DFT results

Q: What does r2SCAN give for hexagonal MnEuSi [P63/mmc, no. 194]?
A: The unit cell volume is 134.3 Å³ and the number of formula units Z is 2.

Task: estimate the PET-OMat-S (machine-learned potential) result for monoclinic Co3WTi [Cc, no. 9].
Answer: unit cell volume 253.8 Å³ and number of formula units Z 4

Q: What does r2SCAN+D4 give for GaSe [C2/m]?
A: The unit cell volume is 656.4 Å³ and the number of formula units Z is 12.

Task: estimate the r2SCAN+U+rVV10 result for CdCl2-type NiO2.
Answer: unit cell volume (hexagonal axes) 87.39 Å³ and number of formula units Z 3

Task: estimate the r2SCAN result for trigonal HfBeN2 [P3m1, no. 156].
Answer: unit cell volume 41.56 Å³, number of atoms in the cell 4 and volume per atom 10.39 Å³

Q: What does r2SCAN+U+rVV10 give for monoclinic Fe2Cs3Br8 [C2/m, no. 12]?
A: The unit cell volume (Z = 2) is 964.9 Å³.

Q: What does r2SCAN+U give for Sc2HfVO6 [R3]?
A: The unit cell volume (hexagonal axes, 30 atoms) is 352.8 Å³.

Task: estimate the r2SCAN+D4 result for trigonal MgCa2O3 [P-3m1, no. 164].
Answer: unit cell volume 72.99 Å³, number of formula units Z 1 and volume per atom 12.16 Å³

Task: estimate the GAM result for AsInO3 [Pnma].
Answer: unit cell volume 267.5 Å³, number of formula units Z 4 and volume per atom 13.38 Å³

Task: estimate the rVV10 result for Cu2Ge2Se2TeS [Pm].
Answer: unit cell volume 168.5 Å³, number of formula units Z 1 and volume per atom 21.07 Å³

Q: What does HSE06+D3 give for PbHfO3 [R-3]?
A: The unit cell volume (hexagonal axes) is 484.8 Å³, the number of formula units Z is 6 and the volume per atom is 16.16 Å³.

Task: estimate the SevenNet-0 (machine-learned potential) result for PrRhSi [P4/nmm].
Answer: unit cell volume 123.9 Å³ and number of formula units Z 2

Task: estimate the rev-vdW-DF2 result for cubic Rh7Ta [Fm-3m, no. 225].
Answer: unit cell volume (Z = 4) 452.6 Å³

Task: estimate the r2SCAN result for Hf3Pt2CuInSn2 [P3m1].
Answer: unit cell volume (Z = 1) 186.8 Å³ and volume per atom 20.75 Å³

Q: What does PBEsol give for Al3GaP2Sb2 [Pm]?
A: The unit cell volume is 194.5 Å³ and the number of formula units Z is 1.

Task: estimate the PBE result for V5Mo3MnSn [Cm].
Answer: unit cell volume (Z = 2) 289.8 Å³ and volume per atom 14.49 Å³